Calculated properties

r²SCAN with HSE06 band edges predicts that a Mg substitutional on Sc in cubic scandium trifluoride (Δμ at the growth limit of lowest defect ΔHf) (remark: further charges may be stable) has a formation energy with Fermi level at valence band top (charge +1) of 1.61 eV, a formation energy with Fermi level at valence band top (charge 0) of 1.00 eV and a formation energy with Fermi level at valence band top (charge -1) of 3.74 eV.
r²SCAN+rVV10 with HSE06 band edges predicts that a Cu-on-Sn antisite in stannite SnCdCu2Te4 (Δμ at the growth limit of lowest defect ΔHf) has a formation energy with Fermi level at valence band top (charge -2) of 1.84 eV and a formation energy with Fermi level at valence band top (charge -3) of 2.98 eV.
r²SCAN with HSE06 band edges gives an O substitutional on N in tetragonal cadmium germanium nitride [I-42d, #122] (Δμ from equilibrium with the host's decomposition products) a formation energy with Fermi level at valence band top (charge +1) of -1.63 eV and a formation energy with Fermi level at valence band top (charge 0) of 0.38 eV.
r²SCAN with HSE06 band edges predicts that a native O interstitial in orthorhombic Al4Bi2O9 [Pbam, #55] (Δμ at the growth limit of lowest defect ΔHf) (remark: further charges may be stable) has a formation energy with Fermi level at valence band top (charge 0) of 2.21 eV, a formation energy with Fermi level at valence band top (charge -1) of 3.54 eV and a formation energy with Fermi level at valence band top (charge -2) of 5.39 eV.
r²SCAN+rVV10 with HSE06 band edges gives a Na substitutional on K in cubic potassium telluride [Fm-3m, #225] (Δμ at the growth limit of lowest defect ΔHf) a formation energy with Fermi level at valence band top (charge 0) of 0.29 eV.
r²SCAN with HSE06 band edges predicts that a Fe substitutional on Mg in orthorhombic barium magnesium fluoride [Cmc2_1, #36] (Δμ at the growth limit of lowest defect ΔHf) has a formation energy with Fermi level at valence band top (charge +3) of -6.32 eV, a formation energy with Fermi level at valence band top (charge +2) of -5.84 eV, a formation energy with Fermi level at valence band top (charge +1) of -4.68 eV, a formation energy with Fermi level at valence band top (charge -1) of 8.39 eV and a formation energy with Fermi level at valence band top (charge -2) of 17.30 eV.
r²SCAN+rVV10 with HSE06 band edges gives a P substitutional on Si in hexagonal CuLa3SiSe7 [P6_3, #173] (Δμ at the growth limit of lowest defect ΔHf) (remark: further charges may be stable) a formation energy with Fermi level at valence band top (charge +1) of -0.72 eV, a formation energy with Fermi level at valence band top (charge -1) of 2.30 eV, a formation energy with Fermi level at valence band top (charge -2) of 4.62 eV and a formation energy with Fermi level at valence band top (charge -3) of 7.13 eV.
r²SCAN with HSE06 band edges gives Cl on O's site in Bi3Ga5O12 [Ia-3d] (in the growth that favours it most) a formation energy with Fermi level at valence band top (charge -1) of 7.44 eV.
r²SCAN with HSE06 band edges predicts that a Co substitutional on Mg in chalcopyrite magnesium germanium phosphide (Δμ at the growth limit of lowest defect ΔHf) has a formation energy with Fermi level at valence band top (charge +3) of 2.42 eV, a formation energy with Fermi level at valence band top (charge +2) of 2.10 eV, a formation energy with Fermi level at valence band top (charge +1) of 1.57 eV, a formation energy with Fermi level at valence band top (charge 0) of 1.73 eV, a formation energy with Fermi level at valence band top (charge -1) of 3.15 eV and a formation energy with Fermi level at valence band top (charge -2) of 5.52 eV.
r²SCAN with HSE06 band edges gives a Si substitutional on B in monoclinic Sr3B6O11F2 [P2_1, #4] (Wyck. 2a, frac. coords. 0.1 0.86 0.94, most defect-favoring growth limit) a formation energy with Fermi level at valence band top (charge +1) of -3.23 eV, a formation energy with Fermi level at valence band top (charge 0) of 2.54 eV and a formation energy with Fermi level at valence band top (charge -1) of 6.94 eV.
r²SCAN with HSE06 band edges gives a Sb-site vacancy in double perovskite ScCa2SbO6 (Δμ at the growth limit of lowest defect ΔHf) (remark: further charges may be stable) a formation energy with Fermi level at valence band top (charge -3) of 15.09 eV, a formation energy with Fermi level at valence band top (charge -4) of 17.21 eV and a formation energy with Fermi level at valence band top (charge -5) of 19.74 eV.
r²SCAN with HSE06 band edges gives interstitial H in Ga4SiO8 [C2/m] (in the growth that favours it most) (remark: further charges may be stable) a formation energy with Fermi level at valence band top (charge +1) of -1.71 eV and a formation energy with Fermi level at valence band top (charge -1) of 5.45 eV.
r²SCAN with HSE06 band edges gives a native Rb interstitial in monoclinic rubidium tantalate (Δμ at the growth limit of lowest defect ΔHf) (remark: further charges may be stable) a formation energy with Fermi level at valence band top (charge +1) of -2.94 eV.
r²SCAN with HSE06 band edges gives S vacancy in Ag2ZnSnS4 [I-42m] (in the growth that favours it most) a formation energy with Fermi level at valence band top (charge 0) of 1.29 eV.
r²SCAN+rVV10 with HSE06 band edges predicts that a native S interstitial in cinnabar (mercuric sulfide) [P3_221, #154] (Δμ at the growth limit of lowest defect ΔHf) (remark: further charges may be stable) has a formation energy with Fermi level at valence band top (charge +2) of 0.03 eV, a formation energy with Fermi level at valence band top (charge +1) of 0.79 eV, a formation energy with Fermi level at valence band top (charge 0) of 1.38 eV and a formation energy with Fermi level at valence band top (charge -2) of 6.22 eV.
r²SCAN with HSE06 band edges predicts that Si on Be's site in BeZnSi2As4 [I-4] (in the growth that favours it most) (remark: further charges may be stable) has a formation energy with Fermi level at valence band top (charge +2) of -0.30 eV, a formation energy with Fermi level at valence band top (charge +1) of 0.82 eV and a formation energy with Fermi level at valence band top (charge 0) of 2.24 eV.
r²SCAN+rVV10 with HSE06 band edges predicts that S on Se's site in monoclinic InSe [C2/m] (in the growth that favours it most) has a formation energy with Fermi level at valence band top (charge +2) of 0.98 eV and a formation energy with Fermi level at valence band top (charge 0) of 0.09 eV.
r²SCAN with HSE06 band edges gives a native Al interstitial in tetragonal tricalcium aluminate [I4/mmm, #139] (Δμ at the growth limit of lowest defect ΔHf) (remark: further charges may be stable) a formation energy with Fermi level at valence band top (charge +3) of -4.80 eV, a formation energy with Fermi level at valence band top (charge +2) of -1.59 eV and a formation energy with Fermi level at valence band top (charge +1) of 2.01 eV.
r²SCAN with HSE06 band edges predicts that F on O's site in Zn2GaO2N [Cmc21] (in equilibrium with the phases into which the crystal would decompose) has a formation energy with Fermi level at valence band top (charge +1) of -1.66 eV and a formation energy with Fermi level at valence band top (charge 0) of 0.95 eV.
r²SCAN+rVV10 with HSE06 band edges predicts that P on S's site in TiS2 [R-3m] (in the growth that favours it most) (remark: further charges may be stable) has a formation energy with Fermi level at valence band top (charge +3) of 2.20 eV, a formation energy with Fermi level at valence band top (charge +1) of 2.45 eV and a formation energy with Fermi level at valence band top (charge -1) of 2.67 eV.
r²SCAN with HSE06 band edges predicts that an O-site vacancy in heidornite (Na2Ca3B5O18S2H2Cl) (at (0.22, 0.03, 0.39), Wyckoff 8f, defect E_form minimized over allowed chemical potentials) (remark: further charges may be stable) has a formation energy with Fermi level at valence band top (charge +2) of -3.42 eV and a formation energy with Fermi level at valence band top (charge 0) of 2.11 eV.
r²SCAN with HSE06 band edges predicts that Ca on Mg's site in Ca4MgSi2N6 [Fddd] (in the growth that favours it most) has a formation energy with Fermi level at valence band top (charge -1) of 4.23 eV, a formation energy with Fermi level at valence band top (charge -2) of 8.14 eV and a formation energy with Fermi level at valence band top (charge -3) of 12.40 eV.
r²SCAN with HSE06 band edges gives a native As interstitial in trigonal Mg2CaAs2 [P-3m1, #164] (Δμ at the growth limit of lowest defect ΔHf) (remark: further charges may be stable) a formation energy with Fermi level at valence band top (charge +3) of 1.96 eV, a formation energy with Fermi level at valence band top (charge +2) of 2.02 eV, a formation energy with Fermi level at valence band top (charge +1) of 2.31 eV, a formation energy with Fermi level at valence band top (charge 0) of 3.13 eV, a formation energy with Fermi level at valence band top (charge -1) of 3.66 eV and a formation energy with Fermi level at valence band top (charge -2) of 6.05 eV.
r²SCAN with HSE06 band edges gives a Si substitutional on Sb in trigonal SnBiSbO6 [P-31c, #163] (Δμ at the growth limit of lowest defect ΔHf) (remark: further charges may be stable) a formation energy with Fermi level at valence band top (charge +1) of 3.48 eV, a formation energy with Fermi level at valence band top (charge 0) of 2.55 eV and a formation energy with Fermi level at valence band top (charge -1) of 3.15 eV.
r²SCAN+rVV10 with HSE06 band edges predicts that a N substitutional on As in monoclinic silicon arsenide (most favourable growth environment for this defect, position 4i, (x, y, z) = (0.33, 0, 0.33)) has a formation energy with Fermi level at valence band top (charge 0) of 1.65 eV and a formation energy with Fermi level at valence band top (charge -2) of 5.51 eV.
r²SCAN with HSE06 band edges predicts that O on F's site in CsBF4 [Pnma] (site 4c at 0.12 0.25 0.56, in the growth that favours it most) has a formation energy with Fermi level at valence band top (charge 0) of 1.84 eV and a formation energy with Fermi level at valence band top (charge -1) of 7.10 eV.
r²SCAN+rVV10 with HSE06 band edges gives interstitial Te in MgZnTe2 [I-42d] (in the growth that favours it most) (remark: further charges may be stable) a formation energy with Fermi level at valence band top (charge +2) of 1.29 eV, a formation energy with Fermi level at valence band top (charge +1) of 1.64 eV, a formation energy with Fermi level at valence band top (charge 0) of 1.88 eV, a formation energy with Fermi level at valence band top (charge -1) of 4.35 eV and a formation energy with Fermi level at valence band top (charge -2) of 6.97 eV.
r²SCAN with HSE06 band edges predicts that N on C's site in 8H-SiC [P63mc] (site 2b at 1/3 2/3 0.84, in the growth that favours it most) (remark: further charges may be stable) has a formation energy with Fermi level at valence band top (charge +1) of -1.30 eV and a formation energy with Fermi level at valence band top (charge 0) of 1.30 eV.
r²SCAN+rVV10 with HSE06 band edges gives a Zn-site vacancy in tetragonal Zn2HgMgSe4 [I-42m, #121] (Δμ at the growth limit of lowest defect ΔHf) (remark: further charges may be stable) a formation energy with Fermi level at valence band top (charge +4) of 2.18 eV, a formation energy with Fermi level at valence band top (charge +3) of 1.70 eV, a formation energy with Fermi level at valence band top (charge +2) of 1.53 eV, a formation energy with Fermi level at valence band top (charge 0) of 2.13 eV, a formation energy with Fermi level at valence band top (charge -1) of 2.52 eV and a formation energy with Fermi level at valence band top (charge -2) of 3.41 eV.
r²SCAN with HSE06 band edges gives a Cl substitutional on O in orthorhombic SnGa4O7 [Pmn2_1, #31] (Wyckoff site 4b, x = 0.14, y = 0.18, z = 0.65, growth conditions minimizing the defect formation energy) a formation energy with Fermi level at valence band top (charge +1) of -1.83 eV and a formation energy with Fermi level at valence band top (charge -1) of 4.11 eV.
r²SCAN with HSE06 band edges gives a native Si interstitial in HP2-silicon disulfide (Δμ at the growth limit of lowest defect ΔHf) a formation energy with Fermi level at valence band top (charge +4) of -0.81 eV, a formation energy with Fermi level at valence band top (charge +3) of -0.48 eV, a formation energy with Fermi level at valence band top (charge +2) of -0.51 eV, a formation energy with Fermi level at valence band top (charge +1) of 1.77 eV, a formation energy with Fermi level at valence band top (charge 0) of 3.03 eV and a formation energy with Fermi level at valence band top (charge -1) of 5.97 eV.
r²SCAN with HSE06 band edges predicts that a Cl substitutional on O in tetragonal Sn2TiO4 [P4_2/mbc, #135] (8h site at (0.1, 0.62, 0), under the most favorable growth conditions for the defect) has a formation energy with Fermi level at valence band top (charge +1) of 0.24 eV and a formation energy with Fermi level at valence band top (charge 0) of 1.65 eV.